First-principles data

Task: estimate the hybrid DFT (HSE06) result for TiPt2Ni (space group I-4m2).
Answer: unit cell volume (8 atoms) 111.1 Å³

Q: What does rev-vdW-DF2 give for GeBi2Te4 (space group R3m)?
A: The unit cell volume (hexagonal axes) is 684.1 Å³ and the number of atoms in the cell is 21.

Q: What does DFT (r2SCAN) give for Nb2AlCN2 (space group I4mm)?
A: The unit cell volume (Z = 2) is 123.3 Å³.

Q: What does revPBE+D3 give for EuB6 (space group Pm-3m)?
A: The unit cell volume is 69.72 Å³ and the number of atoms in the cell is 7.

Task: estimate the PET-OMat-S (machine-learned potential) result for C2Nb3 (space group R-3c, rhombohedral).
Answer: unit cell volume (hexagonal axes) 396.0 Å³, number of formula units Z 6 and volume per atom 13.20 Å³

Task: estimate the PET-OMat-S (machine-learned potential) result for La2PtRuSi6 (space group Amm2, orthorhombic).
Answer: unit cell volume (20 atoms) 367.3 Å³

Q: What does PET-OMat-S (machine-learned potential) give for In2NaSr (space group Fm-3m, cubic)?
A: The unit cell volume is 485.3 Å³ and the number of formula units Z is 4.

Task: estimate the DFT-PBEsol result for AsBa2LaO6 (space group Fm-3m, cubic).
Answer: unit cell volume 590.7 Å³, number of atoms in the cell 40 and volume per atom 14.77 Å³

Task: estimate the PBEsol+D3(BJ) result for InN (space group F-43m).
Answer: unit cell volume (Z = 4) 120.6 Å³

Q: What does DFT (LDA) give for pyrite-type PtSb2 (space group Pa-3, cubic)?
A: The unit cell volume is 268.7 Å³ and the number of formula units Z is 4.

Task: estimate the DFT (LDA) result for Ga2Al4P3As3 (space group P3m1).
Answer: unit cell volume 253.8 Å³ and number of atoms in the cell 12

Q: What does SevenNet-0 (machine-learned potential) give for GeO4Si (space group P21, monoclinic)?
A: The unit cell volume is 186.0 Å³ and the number of formula units Z is 2.

Task: estimate the MACE-MPA-0 (machine-learned potential) result for Sc2S3 (space group Fddd).
Answer: unit cell volume (80 atoms) 1709 Å³

Task: estimate the PW91 result for Al2AsGaSb2 (space group Pm, monoclinic).
Answer: unit cell volume 337.9 Å³, number of formula units Z 2 and volume per atom 28.16 Å³

Q: What does MACE-MPA-0+D3(BJ) (machine-learned potential) give for AgH (space group P63mc)?
A: The unit cell volume (4 atoms) is 43.79 Å³.

Task: estimate the DFT (r2SCAN) result for RbLaS2 (space group R-3m).
Answer: unit cell volume (hexagonal axes, 12 atoms) 370.7 Å³ and volume per atom 30.89 Å³

Q: What does DFT-PBEsol give for PS3Y4 (space group Pm-3m, cubic)?
A: The unit cell volume is 165.5 Å³ and the number of formula units Z is 1.

Q: What does DFT (r2SCAN) give for AlF3 (space group I4132, cubic)?
A: The unit cell volume is 496.0 Å³, the number of atoms in the cell is 32 and the volume per atom is 15.50 Å³.

Task: estimate the DFT (r2SCAN) result for Chevrel-phase LaMo6Se8.
Answer: unit cell volume (hexagonal axes) 958.5 Å³, number of atoms in the cell 45 and volume per atom 21.30 Å³

Task: estimate the MS-PBEl result for InLaMgZn (space group F-43m, cubic).
Answer: unit cell volume 393.6 Å³, number of atoms in the cell 16 and volume per atom 24.60 Å³

Task: estimate the r2SCAN+rVV10 result for CoMn3Sb5 (space group P63mc, hexagonal).
Answer: unit cell volume (Z = 2) 381.6 Å³

Task: estimate the vdW-DF3-opt2 result for Ir3Ru (space group Cmmm, orthorhombic).
Answer: unit cell volume (Z = 2) 112.9 Å³

Task: estimate the PET-OMat-S (machine-learned potential) result for TaPdAl (space group I4mm).
Answer: unit cell volume 94.40 Å³ and number of atoms in the cell 6

Q: What does DFT-PBE give for HfNb2O9Pb3 (space group Cmmm, orthorhombic)?
A: The unit cell volume is 418.0 Å³ and the number of atoms in the cell is 30.